First-principles data

We ran r²SCAN+U+rVV10 on VCl3 (P-1) and found that its isochoric heat capacity (50 K) is 22.8 J/(mol K), its isochoric heat capacity (100 K) is 52.8 J/(mol K), its isochoric heat capacity (200 K) is 81.6 J/(mol K), its isochoric heat capacity (298 K) is 90.8 J/(mol K), its isochoric heat capacity (600 K) is 97.2 J/(mol K) and its isochoric heat capacity (1000 K) is 98.8 J/(mol K). In the lab, VCl3 (R-3) shows a heat capacity of 93.17 J/(mol K) (298 K).
We ran DFT-r2SCAN on rhombohedral Sr₂AuN (R3̄m) and found that its isochoric heat capacity (50 K) is 42.0 J/(mol K), its isochoric heat capacity (100 K) is 68.0 J/(mol K), its isochoric heat capacity (200 K) is 87.6 J/(mol K), its isochoric heat capacity (298 K) is 93.6 J/(mol K), its isochoric heat capacity (600 K) is 98.0 J/(mol K) and its isochoric heat capacity (1000 K) is 99.2 J/(mol K).
We ran DFT-r2SCAN on monoclinic Sc₄CoGa (C2/c) and found that its energy above hull is 84 meV/atom, its cohesive energy is 4.26 eV/atom, its states at Fermi level is 0.68 per eV per atom, its unenhanced Sommerfeld coefficient is 9.60 mJ/(mol K²) and its density is 4.15 g/cm³.
When monoclinic Sc₄Ti₂In₃N₃ (C2/c) is calculated with DFT-r2SCAN, the energy above hull is 22 meV/atom, the cohesive energy is 5.22 eV/atom, the states at Fermi level is 0.40 per eV per atom, the unenhanced Sommerfeld coefficient is 11.4 mJ/(mol K²) and the density is 5.68 g/cm³.
We ran r²SCAN+rVV10 on monoclinic Mn₂TiSe₆ (C2/m) and found that its energy above hull is 17 meV/atom, its cohesive energy is 3.99 eV/atom, its states at Fermi level is 0.10 per eV per atom, its unenhanced Sommerfeld coefficient is 2.07 mJ/(mol K²) and its density is 5.32 g/cm³.
We ran DFT-r2SCAN on orthorhombic Mn₂CoSn₃ (Cmmm) and found that its energy above hull is 78 meV/atom, its cohesive energy is 3.53 eV/atom, its states at Fermi level is 0.61 per eV per atom, its unenhanced Sommerfeld coefficient is 8.58 mJ/(mol K²), its density is 7.54 g/cm³ and its formation energy with spin-orbit coupling is -0.035 eV/atom.
When tetragonal LiFe₂SiP (I4mm) is calculated with PBEsol+DMFT, the electronic heat capacity coefficient γ is 7.835 mJ/(mol K²).
When trigonal AgAu₂ (P3̄m1) is calculated with DFT-r2SCAN, the energy above hull is 32 meV/atom, the cohesive energy is 3.27 eV/atom, the states at Fermi level is 0.27 per eV per atom, the unenhanced Sommerfeld coefficient is 1.89 mJ/(mol K²), the density is 15.81 g/cm³ and the formation energy with spin-orbit coupling is -0.032 eV/atom.